1. Ca3Zn2Ge4 (space group C2/m, monoclinic): DFT-r2SCAN E_hull 47 meV atom⁻¹, cohesive energy per atom 3.30 eV per atom, DOS at the Fermi level 0.17 per eV per atom, bare linear specific-heat coefficient γb 3.69 mJ/(mol K²), mass per unit volume 4.72 g cm⁻³
2. Y2Co2In (space group Cmmm, orthorhombic): DFT-r2SCAN E_hull 13 meV atom⁻¹, cohesive energy per atom 4.36 eV per atom, DOS at the Fermi level 0.51 per eV per atom, bare linear specific-heat coefficient γb 5.95 mJ/(mol K²), mass per unit volume 6.48 g cm⁻³
3. BaCa2LaTe4 (space group P2/m, monoclinic): r²SCAN+rVV10 E_hull 53 meV atom⁻¹, cohesive energy per atom 4.51 eV per atom, DOS at the Fermi level 0.32 per eV per atom, bare linear specific-heat coefficient γb 6.00 mJ/(mol K²), mass per unit volume 5.18 g cm⁻³, formation energy per atom including spin-orbit coupling -1.892 eV per atom
4. CaSc2TiO6 (space group R3): DFT-r2SCAN phonon entropy at 50 K 6 J/(mol K), phonon entropy at 100 K 31 J/(mol K), phonon entropy at 200 K 104 J/(mol K), phonon entropy at 298 K 172 J/(mol K), phonon entropy at 600 K 322 J/(mol K), phonon entropy at 1000 K 444 J/(mol K)